Calculated properties

NbFeAs (space group F-43m)
functional: r2SCAN
cell volume V: 181.5 Å³
number of atoms in the cell: 12

Ca3UO6 (tricalcium uranate) (space group P21/c, No. 14)
functional: r2SCAN
cell volume V: 282.4 Å³
number of formula units Z: 2

Th2Rb7PSe10 (space group Cm, No. 8)
functional: r2SCAN+rVV10
cell volume V: 1381 Å³
number of atoms in the cell: 40

Sn2Cu3Ag3 (space group Pmm2, No. 25)
functional: LDA
cell volume V: 124.6 Å³
number of atoms in the cell: 8